Computed values

rhombohedral Ra₄LaMn₃O₁₂ (R3̄m) / r2SCAN+U / saturation magnetisation μ_0M_s 0.31 T / spin polarisation P(EF) 94 %
monoclinic La₆Bi₃TeSe₂ (C2/m) / r2SCAN+rVV10 / cell volume per atom 33.1 Å^3/atom
rhombohedral MgZn₃Se₃Te (R3m) / PET-MAD-S 1.6 (machine-learned potential) / formation enthalpy -0.92 eV per atom
Ca₃AsN(100) covered by BaAu₂O₄(112) / r2SCAN+rVV10 / work of separation 2.85 J/m^2 / shortest interfacial contact distance 1.86 angstrom / interfacial dipole energy 3.35 eV
monoclinic niobium triselenide (P2₁/m), at 300 K / r2SCAN+rVV10 / median mean free path Λ of thermal energy carriers 54 nm / median phonon group velocity (heat-carrying modes) 2.0 km/s / median τ of heat-carrying phonons 23 ps
monoclinic TaMo₅ (C2/m) / DFT (r2SCAN) / elastic stiffness constant C44 99.2 GPa / elastic stiffness constant C55 120 GPa / elastic stiffness constant C66 99.5 GPa / elastic stiffness constant C15 25.9 GPa / elastic stiffness constant C25 -1.2 GPa / elastic stiffness constant C35 -25.1 GPa
rhombohedral Sr₆CaSn(BO₃)₆ (R3̄) / GW (G0W0@r2SCAN) / calculated band gap 7.07 eV
triclinic Zn₂In₃Ga₄ (P1̄) / DFT (r2SCAN) / formation enthalpy 0.08 eV per atom
Gd2Be2GeO7 (P-421m) / r2SCAN and HSE06 / effective e33 along the optimum direction 0.26 C m⁻² / piezoelectric coefficient d33 maximized over crystal orientation 1.5 pC/N / largest shear piezoelectric modulus d 3.0 pC/N / hydrostatic charge coefficient dh (absolute value) 0.0 pC/N / maximum g33 over all directions 14.4 mV m/N / largest electromechanical coupling k_t² 0.2 %
D022 TaNi₃(100) surface (I4/mmm), 7.2 Å film / hybrid DFT (HSE06) / work function 4.50 eV
tetragonal PdZn₈ (I4/mmm) / DFT (r2SCAN) / ε2^inter(3 eV) 9.4 / ε2^inter(5 eV) 4.8
HfTi3Se8 (P1) / DFT-PBEsol / Voigt–Reuss–Hill shear modulus 30.70 GPa / Hill Young's modulus EH 79.34 GPa / ω_max(Γ) of the simulation cell 280.1 1/cm / alloy formation enthalpy from the P21/c parent compounds HfSe₂ and TiSe₂ 9.520 meV atom⁻¹ / Poisson's ratio (Voigt–Reuss–Hill average) 0.292 / polycrystalline P-wave velocity 4.051 km/s
AgAsO2 (C2) / DFT (r2SCAN) / low-frequency dielectric constant 8.5
amorphous Si₉₁O₉ (2.358 g/cc) / r2SCAN+rVV10 (remark: a learned potential made the glass) / Young's modulus 114.316 GPa / average atomic coordination 3.813 / mean bond distance 2.283 angstrom / E_form -0.117 eV per atom / calculated pressure 1.274 GPa
Nb3V8Ru (R3m) / DFT (r2SCAN) / ε2^inter(3 eV) 20 / ε2^inter(5 eV) 13
tetragonal TiVSi₂As₂ (P4mm) / DFT (r2SCAN) / D(EF) 0.38 per eV per atom